Computed values

Compound  Method  Remark  Result
non-crystalline TaGaNbOx (Ta:Ga:Nb = 52:35:13)  r2SCAN+rVV10  a learned potential made the glass  phonon heat capacity Cv(100 K) in the harmonic approximation 0.153 J/g·K; phonon heat capacity Cv(150 K) in the harmonic approximation 0.224 J/g·K; phonon heat capacity Cv(200 K) in the harmonic approximation 0.279 J/g·K; phonon heat capacity Cv(250 K) in the harmonic approximation 0.320 J/g·K; phonon heat capacity Cv(300 K) in the harmonic approximation 0.351 J/g·K; phonon heat capacity Cv(400 K) in the harmonic approximation 0.393 J/g·K
amorphous Fe66W15B10C9  DFT (r2SCAN)  a learned potential made the glass  phonon heat capacity Cv(100 K) in the harmonic approximation 0.178 J/g·K; phonon heat capacity Cv(150 K) in the harmonic approximation 0.245 J/g·K; phonon heat capacity Cv(200 K) in the harmonic approximation 0.285 J/g·K; phonon heat capacity Cv(250 K) in the harmonic approximation 0.310 J/g·K; phonon heat capacity Cv(300 K) in the harmonic approximation 0.326 J/g·K; phonon heat capacity Cv(400 K) in the harmonic approximation 0.345 J/g·K
non-crystalline Sb–Te (58 at.% Sb and 42 at.% Te)  r2SCAN+rVV10  a learned potential made the glass  phonon heat capacity Cv(500 K) in the harmonic approximation 0.199 J/g·K; phonon heat capacity Cv(600 K) in the harmonic approximation 0.200 J/g·K
non-crystalline SiO2-B2O3-K2O-CaO-MgO (17.6 mol% K2O, 7.5 mol% CaO, 5 mol% B2O3 and 4.9 mol% MgO, balance SiO2)  r2SCAN+rVV10  a learned potential made the glass  phonon heat capacity Cv(500 K) in the harmonic approximation 0.929 J/g·K; phonon heat capacity Cv(600 K) in the harmonic approximation 0.979 J/g·K